DFT results

Crystal, Space group, Method, Result
NiPd2Te2, Ibam, "r²SCAN, harmonic", top of the phonon spectrum by r2SCAN 261 cm⁻¹; lowest phonon among the waves that double the cell (negative if imaginary) by r2SCAN 39 cm⁻¹; ratio of the lowest phonon gap's upper edge to its lower (1 if there is no gap) by r2SCAN 1; root-mean-square displacement of Te along one axis at 0 K by r2SCAN 0.0369 Å; mean frequency of Te's vibrations by r2SCAN 122 cm⁻¹; mean force constant of Te by r2SCAN 131 N/m
Sc2CoCuSn2, P-4m2, "r²SCAN, harmonic", top of the phonon spectrum by r2SCAN 240 cm⁻¹; lowest phonon among the waves that double the cell (negative if imaginary) by r2SCAN 69 cm⁻¹; ratio of the lowest phonon gap's upper edge to its lower (1 if there is no gap) by r2SCAN 1; root-mean-square displacement of Sn along one axis at 0 K by r2SCAN 0.0352 Å; mean frequency of Sn's vibrations by r2SCAN 128 cm⁻¹; mean force constant of Sn by r2SCAN 124 N/m